Simulation summary

## PdAu₂Bi₄ (No. 166)
r²SCAN+rVV10 results
ωp: 6.15 eV
rms electron group velocity at EF: 9.30 ×10⁵ m/s
ρλ: 13.0 ×10⁻¹⁶ Ω m²
min. plasma freq.: 5.93 eV
Drude plasma energy (maximum over directions): 6.57 eV
resistivity–mean free path product along the best axis: 11.3 ×10⁻¹⁶ Ω m²

## KBrF4 (I4/mcm)
DFT-r2SCAN results
maximum polar LO phonon wavenumber: 581 cm^-1

## vacancy-ordered double perovskite Cs₂ZrBr₆
DFT-HSE06 results
volume per atom: 38 Å3/atom

## ScSbO₄ (No. 65)
DFT-r2SCAN results
mean atoms-in-molecules (AIM) charge on Sc: 2.15 e
mean atoms-in-molecules (AIM) charge on Sb: 3.08 e
mean atoms-in-molecules (AIM) charge on O: -1.31 e

## CuSc₂SbO₆ (No. 146)
DFT-r2SCAN results
Bader volume averaged over Cu sites: 13.1 Å³
Bader volume averaged over Sc sites: 8.6 Å³
Bader volume averaged over Sb sites: 9.1 Å³
Bader volume averaged over O sites: 13.4 Å³

## AcCu₈In₇O₁₆ (No. 10)
DFT-HSE06 results
density: 6.48 g cm⁻³
ΔE vs. competing phases: 29 meV atom⁻¹

## TiFe₄Ir (No. 216), uniaxial strain ∥ [001]: +1.2%
DFT-r2SCAN results
remark: doubtful
total magnetic moment per atom: 1.7 μB per atom

## Ca5Au2O8 (I4/mmm)
DFT-HSE06 results
theoretical direct gap Eg,dir: 2.931 eV

## NaCuBi2O2S2 (P-4m2)
rev-vdW-DF2 results
volume per atom: 17 Å3/atom

## ZnSiPSb (No. 9), using the ZnSiPAs cell parameters
DFT-PBEsol results
me*: 0.33 m0

## MnGe₃O₈ (No. 65)
DFT-r2SCAN results
modulus of rigidity (G): 146 GPa
Young's modulus E: 367 GPa

## FeAl2Se4 (I-4)
DFT-r2SCAN results
total magnetic moment per atom: 0.0 μB per atom